Within DFT (r2SCAN), Ca3Ni4Cu2 [C2/m] is found to have an energy above hull of 14 meV/atom, a cohesive energy of 3.73 eV/atom, a states at Fermi level of 0.50 per eV per atom, an unenhanced Sommerfeld coefficient of 10.62 mJ/(mol K²) and a density of 5.07 g/cm³.

orthorhombic La3Ag4Si4 [Immm] was studied in DFT (r2SCAN), where its energy above hull equals 29 meV/atom, its cohesive energy equals 4.36 eV/atom, its states at Fermi level equals 0.42 per eV per atom, its unenhanced Sommerfeld coefficient equals 10.9 mJ/(mol K²) and its density equals 6.60 g/cm³.

Within DFT (r2SCAN), monoclinic Ca2Cu3Si2 [C2/m] is found to have an energy above hull of 68 meV/atom, a cohesive energy of 3.91 eV/atom, a states at Fermi level of 0.40 per eV per atom, an unenhanced Sommerfeld coefficient of 6.58 mJ/(mol K²) and a density of 4.39 g/cm³.

rhombohedral La3Rh7Zn2 [R-3m] was studied in DFT (r2SCAN), where its energy above hull equals 0.0 meV/atom, its cohesive energy equals 5.08 eV/atom, its states at Fermi level equals 0.45 per eV per atom, its unenhanced Sommerfeld coefficient equals 12.6 mJ/(mol K²) and its density equals 9.79 g/cm³.

Within DFT (r2SCAN), monoclinic La2PtGe6 [C2/m] is found to have an energy above hull of 7 meV/atom, a cohesive energy of 4.79 eV/atom, a states at Fermi level of 0.22 per eV per atom, an unenhanced Sommerfeld coefficient of 4.59 mJ/(mol K²), a density of 7.74 g/cm³ and a formation energy with spin-orbit coupling of -0.693 eV/atom.

Tb5Ni2In4 [Pbam] was studied in DFT (r2SCAN), where its energy above hull equals 3 meV/atom, its states at Fermi level equals 0.65 per eV per atom, its unenhanced Sommerfeld coefficient equals 16.8 mJ/(mol K²) and its density equals 8.87 g/cm³.

La3Zn2Ge [P-3m1] was studied in DFT (r2SCAN), where its energy above hull equals 78 meV/atom, its cohesive energy equals 3.62 eV/atom, its states at Fermi level equals 0.96 per eV per atom, its unenhanced Sommerfeld coefficient equals 13.50 mJ/(mol K²) and its density equals 6.47 g/cm³.

MnNbO4 [I-4m2] was studied in r2SCAN+U, where its energy above hull equals 72 meV/atom, its states at Fermi level equals 0.03 per eV per atom, its unenhanced Sommerfeld coefficient equals 0.36 mJ/(mol K²) and its density equals 4.75 g/cm³. In the lab, MnNbO4 (rutile, P42/mnm) shows a density of 5.02 g/cm³ (293 K, pycnometry).

tetragonal CoPa4O10 [I4/m] was studied in r2SCAN+U, where its energy above hull equals 90 meV/atom, its states at Fermi level equals 0.45 per eV per atom, its unenhanced Sommerfeld coefficient equals 15.8 mJ/(mol K²), its density equals 9.85 g/cm³ and its formation energy with spin-orbit coupling equals -3.624 eV/atom.

orthorhombic Ba6AgSi2 [Immm] was studied in DFT (r2SCAN), where its energy above hull equals 71 meV/atom, its cohesive energy equals 3.00 eV/atom, its states at Fermi level equals 0.33 per eV per atom, its unenhanced Sommerfeld coefficient equals 6.93 mJ/(mol K²) and its density equals 4.27 g/cm³.

orthorhombic Nb2Pd2Pt [Immm] was studied in DFT (r2SCAN), where its energy above hull equals 30 meV/atom, its cohesive energy equals 5.86 eV/atom, its states at Fermi level equals 0.66 per eV per atom, its unenhanced Sommerfeld coefficient equals 7.75 mJ/(mol K²), its density equals 12.44 g/cm³ and its formation energy with spin-orbit coupling equals -0.514 eV/atom.

Within DFT (r2SCAN), tetragonal PdGaAl4 [I4_1/amd] is found to have an energy above hull of 0.0 meV/atom, a cohesive energy of 3.92 eV/atom, a states at Fermi level of 0.22 per eV per atom, an unenhanced Sommerfeld coefficient of 3.12 mJ/(mol K²) and a density of 4.48 g/cm³.

Hf2Ir5Ge [Pbam] was studied in DFT (r2SCAN), where its energy above hull equals 0.0 meV/atom, its cohesive energy equals 7.38 eV/atom, its states at Fermi level equals 0.32 per eV per atom, its unenhanced Sommerfeld coefficient equals 6.08 mJ/(mol K²), its density equals 18.73 g/cm³ and its formation energy with spin-orbit coupling equals -0.836 eV/atom.

Mg2Cu3In3 [P63/mcm] was studied in DFT (r2SCAN), where its energy above hull equals 88 meV/atom, its cohesive energy equals 2.82 eV/atom, its states at Fermi level equals 0.28 per eV per atom, its unenhanced Sommerfeld coefficient equals 5.28 mJ/(mol K²) and its density equals 6.55 g/cm³.

Within DFT (r2SCAN), CaMg3Zn8 [P3m1] is found to have an energy above hull of 20 meV/atom, a cohesive energy of 1.78 eV/atom, a states at Fermi level of 0.28 per eV per atom, an unenhanced Sommerfeld coefficient of 7.9 mJ/(mol K²) and a density of 5.21 g/cm³.

Within r2SCAN+rVV10, monoclinic Tl2InUS4 [P2/m] is found to have an energy above hull of 63 meV/atom, a cohesive energy of 4.19 eV/atom, a states at Fermi level of 0.24 per eV per atom, an unenhanced Sommerfeld coefficient of 4.48 mJ/(mol K²), a density of 7.18 g/cm³ and a formation energy with spin-orbit coupling of -0.940 eV/atom.

tetragonal CaY2Rh2 [P4/mbm] was studied in DFT (r2SCAN), where its energy above hull equals 74 meV/atom, its cohesive energy equals 4.87 eV/atom, its states at Fermi level equals 0.57 per eV per atom, its unenhanced Sommerfeld coefficient equals 6.75 mJ/(mol K²) and its density equals 6.16 g/cm³.

Within DFT (r2SCAN), orthorhombic YPbSn [Cmcm] is found to have an energy above hull of 0.0 meV/atom, a cohesive energy of 3.98 eV/atom, a states at Fermi level of 0.42 per eV per atom, an unenhanced Sommerfeld coefficient of 3.00 mJ/(mol K²), a density of 8.33 g/cm³ and a formation energy with spin-orbit coupling of -0.590 eV/atom.

Within DFT (r2SCAN), monoclinic SrCuSn4 [P2_1/m] is found to have an energy above hull of 84 meV/atom, a cohesive energy of 3.35 eV/atom, a states at Fermi level of 0.43 per eV per atom, an unenhanced Sommerfeld coefficient of 6.06 mJ/(mol K²), a density of 6.61 g/cm³ and a formation energy with spin-orbit coupling of -0.226 eV/atom.

trigonal SrMgPd2Ge2 [P-3m1] was studied in DFT (r2SCAN), where its energy above hull equals 0.0 meV/atom, its cohesive energy equals 3.95 eV/atom, its states at Fermi level equals 0.40 per eV per atom, its unenhanced Sommerfeld coefficient equals 5.64 mJ/(mol K²) and its density equals 6.45 g/cm³.

Within DFT (r2SCAN), tetragonal ordered YTa0.5Nb0.5Ge [P-4m2] is found to have an energy above hull of 4 meV/atom, a cohesive energy of 5.79 eV/atom, a states at Fermi level of 0.30 per eV per atom, an unenhanced Sommerfeld coefficient of 2.13 mJ/(mol K²), a density of 7.81 g/cm³ and a formation energy with spin-orbit coupling of -0.726 eV/atom.

cubic CaPt4Sn [F-43m] was studied in DFT (r2SCAN), where its energy above hull equals 114 meV/atom, its cohesive energy equals 5.32 eV/atom, its states at Fermi level equals 0.60 per eV per atom, its unenhanced Sommerfeld coefficient equals 8.46 mJ/(mol K²), its density equals 14.16 g/cm³ and its formation energy with spin-orbit coupling equals -0.607 eV/atom.

rhombohedral RhPd [R-3m] was studied in DFT (r2SCAN), where its energy above hull equals 44 meV/atom, its cohesive energy equals 4.73 eV/atom, its states at Fermi level equals 1.75 per eV per atom, its unenhanced Sommerfeld coefficient equals 8.24 mJ/(mol K²) and its density equals 12.14 g/cm³.

Within DFT (r2SCAN), tetragonal PdPt9Ga2 [P4/mmm] is found to have an energy above hull of 26 meV/atom, a cohesive energy of 5.38 eV/atom, a states at Fermi level of 0.90 per eV per atom, an unenhanced Sommerfeld coefficient of 25.6 mJ/(mol K²), a density of 18.45 g/cm³ and a formation energy with spin-orbit coupling of -0.282 eV/atom.